Sc4CoGa12 in Im-3m; r2SCAN; bare plasma frequency ωpl: 3.74 eV; RMS Fermi velocity: 6.11 ×10⁵ m/s; ρ0λ product: 22.5 ×10⁻¹⁶ Ω m²
NiPtGe2 in Pmc21, No. 26; r2SCAN; bare plasma frequency ωpl: 4.33 eV; RMS Fermi velocity: 6.31 ×10⁵ m/s; ρ0λ product: 17.5 ×10⁻¹⁶ Ω m²; smallest principal plasma frequency: 3.43 eV; maximum plasma frequency: 4.74 eV; resistivity–mean free path product along the best axis: 14.7 ×10⁻¹⁶ Ω m²
CoRhPd2As2 in P-4m2, No. 115; r2SCAN; bare plasma frequency ωpl: 2.91 eV; RMS Fermi velocity: 5.52 ×10⁵ m/s; ρ0λ product: 32.7 ×10⁻¹⁶ Ω m²; smallest principal plasma frequency: 2.47 eV; maximum plasma frequency: 3.11 eV; resistivity–mean free path product along the best axis: 29.0 ×10⁻¹⁶ Ω m²
Pd7InAs2 in I4/mmm, No. 139; r2SCAN; bare plasma frequency ωpl: 4.24 eV; RMS Fermi velocity: 5.36 ×10⁵ m/s; ρ0λ product: 17.6 ×10⁻¹⁶ Ω m²; smallest principal plasma frequency: 4.18 eV; maximum plasma frequency: 4.36 eV; resistivity–mean free path product along the best axis: 17.5 ×10⁻¹⁶ Ω m²
La2Pd4AgAl3 in P-4m2, No. 115; r2SCAN; bare plasma frequency ωpl: 4.60 eV; RMS Fermi velocity: 5.43 ×10⁵ m/s; ρ0λ product: 13.1 ×10⁻¹⁶ Ω m²; smallest principal plasma frequency: 3.35 eV; maximum plasma frequency: 5.11 eV; resistivity–mean free path product along the best axis: 10.3 ×10⁻¹⁶ Ω m²
ScZr2 in P6/mmm, No. 191; r2SCAN; bare plasma frequency ωpl: 3.86 eV; RMS Fermi velocity: 3.45 ×10⁵ m/s; ρ0λ product: 12.5 ×10⁻¹⁶ Ω m²; smallest principal plasma frequency: 3.45 eV; maximum plasma frequency: 4.58 eV; resistivity–mean free path product along the best axis: 10.7 ×10⁻¹⁶ Ω m²
Pd7As2Te in I4/mmm, No. 139; r2SCAN; bare plasma frequency ωpl: 4.03 eV; RMS Fermi velocity: 4.73 ×10⁵ m/s; ρ0λ product: 15.5 ×10⁻¹⁶ Ω m²; smallest principal plasma frequency: 1.78 eV; maximum plasma frequency: 4.77 eV; resistivity–mean free path product along the best axis: 11.1 ×10⁻¹⁶ Ω m²
Zr4GeC2Bi in P-6m2, No. 187; r2SCAN; bare plasma frequency ωpl: 5.07 eV; RMS Fermi velocity: 6.16 ×10⁵ m/s; ρ0λ product: 12.4 ×10⁻¹⁶ Ω m²; smallest principal plasma frequency: 2.72 eV; maximum plasma frequency: 5.90 eV; resistivity–mean free path product along the best axis: 9.28 ×10⁻¹⁶ Ω m²
ZrGa in Cmcm, No. 63; r2SCAN; bare plasma frequency ωpl: 4.09 eV; RMS Fermi velocity: 4.82 ×10⁵ m/s; ρ0λ product: 14.6 ×10⁻¹⁶ Ω m²; smallest principal plasma frequency: 2.93 eV; maximum plasma frequency: 5.45 eV; resistivity–mean free path product along the best axis: 7.83 ×10⁻¹⁶ Ω m²
Mg2PdIn8 in P4/mmm; r2SCAN; bare plasma frequency ωpl: 6.79 eV; RMS Fermi velocity: 10.8 ×10⁵ m/s; ρ0λ product: 12.2 ×10⁻¹⁶ Ω m²; smallest principal plasma frequency: 5.85 eV; maximum plasma frequency: 7.21 eV; resistivity–mean free path product along the best axis: 11.1 ×10⁻¹⁶ Ω m²
Fe2Co4Ge2C in I4/mmm; r2SCAN; bare plasma frequency ωpl: 1.51 eV; RMS Fermi velocity: 2.07 ×10⁵ m/s; ρ0λ product: 47.7 ×10⁻¹⁶ Ω m²; smallest principal plasma frequency: 1.24 eV; maximum plasma frequency: 1.62 eV; resistivity–mean free path product along the best axis: 41.8 ×10⁻¹⁶ Ω m²
HgO in I4/mmm; r2SCAN; bare plasma frequency ωpl: 2.62 eV; RMS Fermi velocity: 3.97 ×10⁵ m/s; ρ0λ product: 36.7 ×10⁻¹⁶ Ω m²; smallest principal plasma frequency: 2.06 eV; maximum plasma frequency: 2.86 eV; resistivity–mean free path product along the best axis: 27.5 ×10⁻¹⁶ Ω m²
Zr2CrPt in P4/mmm; r2SCAN; bare plasma frequency ωpl: 4.49 eV; RMS Fermi velocity: 4.37 ×10⁵ m/s; ρ0λ product: 11.6 ×10⁻¹⁶ Ω m²; smallest principal plasma frequency: 3.81 eV; maximum plasma frequency: 4.80 eV; resistivity–mean free path product along the best axis: 10.5 ×10⁻¹⁶ Ω m²
NiHf3S6 in R-3, No. 148; r2SCAN; bare plasma frequency ωpl: 1.42 eV; RMS Fermi velocity: 2.34 ×10⁵ m/s; ρ0λ product: 60.6 ×10⁻¹⁶ Ω m²; smallest principal plasma frequency: 1.39 eV; maximum plasma frequency: 1.44 eV; resistivity–mean free path product along the best axis: 60.4 ×10⁻¹⁶ Ω m²
Zr2Ni3Ge in P63/mmc, No. 194; r2SCAN; bare plasma frequency ωpl: 2.61 eV; RMS Fermi velocity: 2.18 ×10⁵ m/s; ρ0λ product: 17.4 ×10⁻¹⁶ Ω m²; smallest principal plasma frequency: 2.30 eV; maximum plasma frequency: 2.76 eV; resistivity–mean free path product along the best axis: 14.9 ×10⁻¹⁶ Ω m²
Cu5Au in Cm, No. 8; r2SCAN; bare plasma frequency ωpl: 7.57 eV; RMS Fermi velocity: 9.52 ×10⁵ m/s; ρ0λ product: 8.65 ×10⁻¹⁶ Ω m²; smallest principal plasma frequency: 6.98 eV; maximum plasma frequency: 8.01 eV; resistivity–mean free path product along the best axis: 8.30 ×10⁻¹⁶ Ω m²